Simulation summary

Compound & Symmetry & experiment & Method & Remark & ΔEf [eV per atom] \\
\hline
Rh2Cu3 & I4/mmm & - & PBEsol & - & 0.12 \\
La2Y3LuO9 & P3m1 & - & HSE06 & - & -3.63 \\
RbKNaF4 & Cmc2_1 & - & r²SCAN & - & -2.48 \\
Na3LiSr2Se4 & Cm & - & r2SCAN+rVV10 & - & -1.70 \\
C20H36NiS8 & P-1 & - & r2SCAN+rVV10 & - & -0.12 \\
CaCu3 & R-3m & - & r²SCAN & - & -0.10 \\
YFeScCrN4 & P2_1/m & - & r²SCAN & - & -1.17 \\
SrVO3 & P2_1/m & - & r2SCAN+U & - & -2.93 \\
Hf2W3Pt & R-3m & - & MS2 & doubtful: it includes the strain energy of another functional's geometry & -0.27 \\
Ti3Sb & Cmme & - & r²SCAN & - & -0.39 \\
Na2InSbCl6 & R3 & - & r2SCAN+rVV10 & - & -1.46 \\
Li2InGaSe4 & I-42m & - & PET-OMAD-S (machine-learned potential) & - & -0.74 \\
Li6NO5I & F-43m & - & HSE06 & doubtful: it includes the strain energy of another functional's geometry & -1.41 \\
PbGe7 & I-42m & - & HSE06 & doubtful: it includes the strain energy of another functional's geometry & 0.10 \\
Ca2Tl3InN & P3m1 & - & r2SCAN+rVV10 & - & -0.46 \\
Cd5P2I4 & P31m & - & r2SCAN+rVV10 & - & -0.45 \\
MnFe3(PO4)4 & Pmn2_1 & - & r2SCAN+U & - & -2.23 \\
Li3MgCd4 & P-4m2 & - & PBEsol & - & -0.25 \\
Cu3O4 & Fm-3m & - & r²SCAN & - & -0.49 \\
Ga2SnGeS6 & Fdd2 & - & vdW-DF-cx & - & -0.53 \\
RaSnWO6 & P2_1/c & - & r²SCAN & - & -2.45 \\
PbCl2-type strontium difluoride & - & SrF2 (Fm-3m): formation enthalpy -1214 kJ/mol (298 K) & r²SCAN & - & -4.21 \\
La4InGe2 & I-42d & - & r²SCAN & - & -0.78 \\
Be2Cd2STe3 & P-4m2 & - & PBEsol & - & -0.37 \\